Simulation summary

Within DFT (LDA), 3C-AlN is found to have a unit cell volume of 81.34 Å³ and a number of atoms in the cell of 8.

Within DFT (r2SCAN), Zr2RuGa8 (P4/mmm) is found to have a unit cell volume of 186.3 Å³ and a number of formula units Z of 1.

Ta3NbRu2 (Amm2) was studied in optB86b-vdW, where its unit cell volume (12 atoms) equals 197.8 Å³.

Within PET-OMat-S (machine-learned potential), Co2NiIn2 (R3m) is found to have a unit cell volume (hexagonal axes) of 223.0 Å³, a number of formula units Z of 3 and a volume per atom of 14.86 Å³.

Within EAM (force field), TiCu4 (I4/m) is found to have a unit cell volume of 129.4 Å³ and a number of formula units Z of 2.

Within rev-vdW-DF2, hexagonal antiperovskite Ba3NBi is found to have a unit cell volume (Z = 2) of 352.0 Å³.

Within DFT (r2SCAN), LuNiIn2 (Cmcm) is found to have a unit cell volume of 318.7 Å³, a number of atoms in the cell of 16 and a volume per atom of 19.92 Å³.

Within DFT (r2SCAN), CdSb-type ZnAs is found to have a unit cell volume of 310.9 Å³ and a number of formula units Z of 8.

Within DFT-PBEsol, La2Pd2ZnHgGa4 (C222) is found to have a unit cell volume (20 atoms) of 394.1 Å³.

Within SevenNet-0 (machine-learned potential), GaAl4PAs4 (Imm2) is found to have a unit cell volume of 459.5 Å³, a number of atoms in the cell of 20 and a volume per atom of 22.97 Å³.

Within DFT-PBEsol, Pb2SnO4 (Pnma) is found to have a unit cell volume (Z = 4) of 502.2 Å³.

HfSTe (P-3m1) was studied in r²SCAN+rVV10+SOC, where its unit cell volume (Z = 2) equals 157.1 Å³.